First-principles data

hexagonal CaZnSi (P6₃/mmc)
functional: DFT-r2SCAN
superconducting critical temperature Tc at μ* = 0.10: 0.00 K
superconducting critical temperature Tc at μ* = 0.16: 0.00 K

tetragonal NiIr₈ (I4/mmm)
functional: PBEsol+SOC
superconducting critical temperature Tc at μ* = 0.10: 1.4 K
superconducting critical temperature Tc at μ* = 0.16: 0.28 K

hexagonal Ti₂GaN (P6₃/mmc)
functional: DFT-r2SCAN
superconducting critical temperature Tc at μ* = 0.10: 0.12 K
superconducting critical temperature Tc at μ* = 0.16: 0.00 K

L21 Ni₂HfSn
functional: PBEsol+SOC
superconducting critical temperature Tc at μ* = 0.10: 1.7 K
superconducting critical temperature Tc at μ* = 0.16: 0.59 K

monoclinic SrCu₂Sn₂ (C2/m)
functional: PBEsol+SOC
superconducting critical temperature Tc at μ* = 0.10: 0.23 K
superconducting critical temperature Tc at μ* = 0.16: 0.00 K

ScSi3 (Cmcm)
functional: DFT-r2SCAN
superconducting critical temperature Tc at μ* = 0.10: 2.6 K
superconducting critical temperature Tc at μ* = 0.16: 0.67 K

Ca3Ir4Ge4 (I-43m)
functional: PBEsol+SOC
superconducting critical temperature Tc at μ* = 0.10: 4.3 K
superconducting critical temperature Tc at μ* = 0.16: 2.1 K

hexagonal Hf₆CoBi₂ (P6̄2m)
functional: PBEsol+SOC
superconducting critical temperature Tc at μ* = 0.10: 0.89 K
superconducting critical temperature Tc at μ* = 0.16: 0.21 K